MACE-MPA-0 (machine-learned potential) gives orthorhombic IrSn (space group Cmcm) a cell volume of 159.6 Å³ and a number of atoms in the cell of 8.
Stillinger-Weber (force field) predicts that rhombohedral HgZnS₂ (space group R3m) has a cell volume (hexagonal axes) of 267.8 Å³ and a number of formula units Z of 3.
r2SCAN meta-GGA predicts that tetragonal Mn₂Co₂NiRhGa₂ (space group P-4m2) has a cell volume of 98.16 Å³, a number of atoms in the cell of 8 and a volume per atom of 12.27 Å³.
r2SCAN meta-GGA predicts that monoclinic Y₄In₂O (space group P2₁/m) has a cell volume of 370.3 Å³, a number of atoms in the cell of 14 and a volume per atom of 26.45 Å³.
DFT (PBE) gives Cu3Sb4S8 (space group Pm) a cell volume of 340.8 Å³ and a number of atoms in the cell of 15.
r2SCAN meta-GGA predicts that orthorhombic SrMgH₄ (space group Cmc2₁) has a cell volume of 297.4 Å³ and a number of atoms in the cell of 24.
PET-OMat-S+D3(BJ) (machine-learned potential) gives monoclinic AlPS₄ (space group C2/m) a cell volume of 476.2 Å³, a number of atoms in the cell of 24 and a volume per atom of 19.84 Å³.
r²SCAN+rVV10 gives orthorhombic Sc₄PCl₆ (space group Pbam) a cell volume of 539.9 Å³ and a number of atoms in the cell of 22.